DFT results

Hf3O (space group R-3c) by PBEsol => G 83 GPa, Young's modulus 212 GPa
TiTaCo6 (space group Fm-3m) by PBEsol => G 138 GPa, Young's modulus 352 GPa
Ca3PtAu2 (space group Cmmm) by r²SCAN => G 26.1 GPa, Young's modulus 68.6 GPa, Poisson's ratio (μ) 0.31, calculated density 8.70 g/cm³, inverse volume compressibility 61.1 GPa, universal anisotropy index A^U 0.09
Ba3Pd6Pb5 (space group Immm) by r²SCAN => G 16 GPa, Young's modulus 44 GPa
Ba2Zn3In2 (space group C2/m) by r²SCAN => G 15.6 GPa, Young's modulus 40.7 GPa, Poisson's ratio (μ) 0.31, calculated density 5.59 g/cm³, inverse volume compressibility 34.9 GPa, universal anisotropy index A^U 1.3
Sc2N (space group I4_1/amd) by r²SCAN => G 85.3 GPa, Young's modulus 207 GPa, Poisson's ratio (μ) 0.21, calculated density 3.60 g/cm³, inverse volume compressibility 119 GPa, universal anisotropy index A^U 0.12
Nb2VRh (space group Ama2) by r²SCAN => G 95.5 GPa, Young's modulus 250 GPa, Poisson's ratio (μ) 0.31, calculated density 8.88 g/cm³, inverse volume compressibility 216 GPa, universal anisotropy index A^U 0.50
WFe2Pt3 (space group P4/mmm) by r²SCAN => G 121 GPa, Young's modulus 311 GPa, Poisson's ratio (μ) 0.29, calculated density 17 g/cm³, inverse volume compressibility 241 GPa, universal anisotropy index A^U 0.63